First-principles data

Compound  Symmetry  Case  Functional  Remark  Result
PdRhCaGe2  I-4m2, #119  -  DFT (r2SCAN)  -  average volume per atom 18 A^3/atom
Mn4O7  P-1  -  r2SCAN+U  -  energy above hull (E_hull) 36 meV/atom; ρ 5.00 g/cm3
BiNi4La2As3  P-4m2, #115  -  DFT (r2SCAN)  -  intraband plasma frequency 3.29 eV; root-mean-square Fermi velocity 4.15 ×10⁵ m/s; λ × ρ0 20.5 ×10⁻¹⁶ Ω m²; lowest plasma frequency ωp 2.64 eV; ħω_p (max) 3.57 eV; resistivity–mean free path product along the best axis 16.8 ×10⁻¹⁶ Ω m²
IrURbO6  Imma, #74  -  DFT (r2SCAN)  -  mean Rb Bader volume 30.6 Å^3; mean U Bader volume 14.3 Å^3; mean Ir Bader volume 11.1 Å^3; mean O Bader volume 15.3 Å^3
Mo4Y2O15  P21/c, #14  yttrium vacancy hopping, ion charge: 3, path: the easiest  r2SCAN on a learned potential's paths  The barrier in all three directions came out 0.31 eV below that of the easiest path, which can't be so. The two calculations each had a search of their own, and differ in their size corrections or in the hops that they took to DFT, so both are that unsure  migration energy ΔEm 2.76 eV
BaSb2As  C2/m, #12  -  r2SCAN+rVV10  -  DOS(EF) (with SOC) 0.14 per eV per atom
In5As3Se3  Pmm2, #25  negative charge carriers (e⁻)  r2SCAN + SOC  The undoped crystal's own electrons and holes change the coefficient by 10 μV/K or more up to 10¹⁸ per cm³ at 600 K and up to 10¹⁸ at 900 K, and the second set's often at heavier doping and lower temperature too. Those values hang on the gap, and on giving electrons and holes the same relaxation time. r2SCAN usually makes a gap too narrow. HSE06 gives these bands a gap of 0.85 eV  Seebeck coefficient α for a doping density of 1e+18/cm³ at 300 K -181 uV/K; Seebeck coefficient α for a doping density of 1e+19/cm³ at 300 K -59 uV/K
strontium dialuminate  C2/c, #15  strontium self-interstitial (Sr_i), growth conditions most conducive to defect formation  r2SCAN with HSE06 band edges  further charges may be stable  ΔEf(q = +2) with the Fermi energy at the VBM -5.60 eV